Calculated properties

r2SCAN run on tetragonal LaRhNiP2 (100) [P4/nmm, No. 129], 8.1 Å film finished: surface energy = 1.12 J/m^2
r2SCAN+U run on rhombohedral Sr6YCr(BO3)6 [R-3, No. 148] finished: saturation magnetisation μ_0M_s = 0.089 T
r2SCAN with hybrid band edges run on amorphous Ga2Si2O7 on Ge (remark: a learned potential made the glass; this method failed its lab check) finished: electron injection barrier = 2.037 eV, hole injection barrier = 4.182 eV
r2SCAN + spin-orbit coupling run on CuHg2AlTe4 [Pmn21], holes (remark: The undoped crystal's own electrons and holes change the coefficient by 10 μV/K or more up to 10¹⁸ per cm³ at 600 K and up to 10¹⁹ at 900 K, and the second set's often at heavier doping and lower temperature too. Those values, of which some even have their sign reversed, hang on the gap, and on giving electrons and holes the same relaxation time. r2SCAN usually makes a gap too narrow. HSE06 gives these bands a gap of 0.80 eV) finished: thermoelectric power at 900 K and a carrier density of 1e+18 cm⁻³ = -136 μV K⁻¹, thermoelectric power at 900 K and a carrier density of 1e+19 cm⁻³ = 297 μV K⁻¹, thermoelectric power at 900 K and a carrier density of 1e+20 cm⁻³ = 228 μV K⁻¹, thermoelectric power at 900 K and a carrier density of 1e+21 cm⁻³ = 79 μV K⁻¹
r2SCAN run on monoclinic Ir3PdGe4 [Pm, No. 6] finished: total DOS at the Fermi energy calculated with SOC = 0.29 per eV per atom
r2SCAN run on ScLu2AlO6 [C2/m] finished: volume = 11.1 A^3/atom
r2SCAN+rVV10 shifted to the HSE06 gap run on rhombohedral Ba3MnUS6 [R-3c, No. 167] finished: RI (long-wavelength limit) = 2.35, clamped-ion dielectric permittivity ε(∞) = 5.54, real refractive index (589 nm) = 2.54, long-wavelength birefringence = 0.217, optical anisotropy Δn (589 nm) = 0.412, lowest photon energy with direct absorption coefficient α_dir ≥ 1 μm⁻¹ = 2.52 eV
HSE06 run on Cr4Ru, (100) film, about 10 Å thick ({210} on the underlying cubic axes) finished: calculated band gap Eg = 0.00 eV
optB86b-vdW run on Na4Ba5Pb2Sb4 [P-3m1] finished: calculated band gap Eg = 0.00 eV
r2SCAN run on tetragonal NbVMo [I4mm, No. 107] finished: volume = 15.6 A^3/atom
r2SCAN run on monoclinic Sr2ZnO3 [C2/c, No. 15] finished: formation energy from the elements = -2.53 eV atom⁻¹
HSE06 run on monoclinic Zn5NiO6 [C2/m, No. 12] finished: calculated band gap Eg = 2.69 eV
r2SCAN run on tetragonal AgCu2TiS4 [I-42m, No. 121] finished: unscreened plasma energy of the conduction electrons = 1.59 eV, lowest plasmon excitation energy = 17.90 eV, solar absorptance of an opaque sample = 68 %, daylight transmittance of a 10 nm film = 47 %, width of the hyperbolic region = 0.00 eV, interband ε2 averaged over 800–2500 nm = 7.0
r2SCAN+rVV10, harmonic run on (SF3)(BF4) [R3] finished: lowest optical phonon frequency ω_opt(Γ) in r2SCAN (< 0 if imaginary) = 65 cm^-1, r2SCAN maximum zone-center phonon frequency without the nonanalytic correction = 1175 cm^-1, DFT (r2SCAN) frequency of the lowest-lying period-doubling lattice mode (imaginary taken as negative) = 9 cm^-1, wavenumber of the largest imaginary mode at the r²SCAN level (written as negative, 0 if absent) = 0 cm^-1, maximum phonon frequency (r2SCAN) = 1230 cm^-1, avg. phonon freq. (DFT, r2SCAN) = 425 cm^-1
r2SCAN with HSE06 band edges run on cubic ordered Cd0.125Zn0.875Se [F-43m, No. 216], vacancy on the Zn sublattice, site 4b at 0.5 0.5 0.5, in the growth that favours it most finished: formation energy for EF in the middle of the band gap = 1.09 eV
PBEsol run on orthorhombic Zr2Ti4GeAs2 [Amm2, No. 38], +1% biaxial strain in the (001) plane finished: volume = 17.4 A^3/atom